First-principles data

Calculations on the (010) surface of monoclinic ScOF (P21/c) (5.1 Å film) with r2SCAN yield a surface energy σ of 2.2 J/m².
Calculations on the (021) surface of Mn3Co (Cmcm) with r2SCAN yield a surface energy σ of 2.0 J/m².
With HSEsol, we obtain for the (100) Ca$_2$LaIr surface (Pnma, #62) (d$_{slab}$ = 7.5 Å) (remark: doubtful: it includes the strain energy of another functional's geometry) a surface energy σ of 0.7 J/m².
Calculations on the (100) surface of BiO2 (C2/c) with r2SCAN yield a surface energy σ of 0.7 J/m².
With r2SCAN, we obtain for the (0001) surface of TiNiSn (P63mc) (no spin) a surface energy σ of 1.6 J/m².
Calculations on hexagonal UPd₂Al₃(202̄1) (P6/mmm, hexagonal) with r2SCAN yield a surface energy σ of 1.7 J/m².
Calculations on the (110) surface of Y5RuIr4 (P4/mmm) (9.6 Å film) with LDA (remark: doubtful: it includes the strain energy of another functional's geometry) yield a surface energy σ of 1.9 J/m².
Calculations on the (001) surface of Nb2Co7 (C2/m) (17.5 Å film) with PBEsol yield a surface energy σ of 2.8 J/m².